Simulation summary

[DFT (r2SCAN)] La3MoO6 [R-3] (remark: not the ground state): unit cell volume (hexagonal axes) = 977.3 Å³, number of atoms in the cell = 60, volume per atom = 16.29 Å³
[hybrid DFT (HSE06)] Cs2TlCl3 [#71]: unit cell volume = 485.0 Å³, number of formula units Z = 2
[DFT (r2SCAN)] NaFeH3 [#221]: unit cell volume (5 atoms) = 37.80 Å³, volume per atom = 7.560 Å³
[DFT (PBEsol)] Na2SrCdCl6 [#225]: unit cell volume (Z = 4) = 1216 Å³
[MACE-MPA-0 (machine-learned potential)] Ca2Al3GaSe8 [Pm]: unit cell volume (14 atoms) = 366.3 Å³, volume per atom = 26.16 Å³
[DFT (r2SCAN)] TaRu3 [#194]: unit cell volume = 116.2 Å³, number of atoms in the cell = 8, volume per atom = 14.53 Å³
[DFT (PBEsol)] KCNS [#57]: unit cell volume (16 atoms) = 328.0 Å³, volume per atom = 20.50 Å³
[DFT (PBEsol)] Ba2ZrHfO6 [#123]: unit cell volume = 144.4 Å³, number of atoms in the cell = 10
[DFT (PBEsol)] LaInGe [#194]: unit cell volume = 151.7 Å³, number of formula units Z = 2
[r²SCAN+D4] WOBr2Cl2 [#12]: unit cell volume (Z = 2) = 299.4 Å³
[DFT (r2SCAN)] NbVCr4 [#216]: unit cell volume = 311.6 Å³, number of formula units Z = 4
[PET-OMat-S (machine-learned potential)] TaReMoP3 [#38]: unit cell volume (12 atoms) = 178.2 Å³, volume per atom = 14.85 Å³
[DFT (r2SCAN)] Zr2Ir4GaSi3 [#115]: unit cell volume = 159.7 Å³, number of atoms in the cell = 10, volume per atom = 15.97 Å³
[GFN1-xTB (tight binding)] InAlP2 [#115]: unit cell volume = 190.6 Å³, number of formula units Z = 2
[DFT (PBEsol)] MgSc2Co [#123]: unit cell volume = 75.92 Å³, number of formula units Z = 1, volume per atom = 18.98 Å³
[MACE-MPA-0 (machine-learned potential)] β-Cr2N [P-31m]: unit cell volume = 84.12 Å³, number of formula units Z = 3
[DFT (r2SCAN)] MoTc2B [Cmcm]: unit cell volume (16 atoms) = 197.4 Å³, volume per atom = 12.34 Å³
[PET-OMat-S+D3(BJ) (machine-learned potential)] MgBe3Se4 [#186]: unit cell volume = 301.3 Å³, number of formula units Z = 2, volume per atom = 18.83 Å³
[vdW-DF-C09] HfTiN2 [Pmmn]: unit cell volume (8 atoms) = 83.91 Å³
[DFT (r2SCAN)] NbGaSi [P3212]: unit cell volume = 140.4 Å³, number of atoms in the cell = 9
[PET-MAD-S 1.6 (machine-learned potential)] BaCF [C2/m]: unit cell volume (12 atoms) = 258.3 Å³
[DFT (PBE)] U4Ga7Al6 [#229]: unit cell volume (34 atoms) = 649.1 Å³, volume per atom = 19.09 Å³
[r²SCAN+SOC] In4GaAs5 [#82]: unit cell volume = 544.4 Å³, number of formula units Z = 2
[SevenNet-l3i5+D3(BJ) (machine-learned potential)] LaAgOTe [#156]: unit cell volume = 101.5 Å³, number of atoms in the cell = 4, volume per atom = 25.38 Å³